Computed values

[r2SCAN] AlRh₂Mg [P4/mmm]: ρ(300 K) for 8 nm × 8 nm wire from r2SCAN = 14.8 μΩ·cm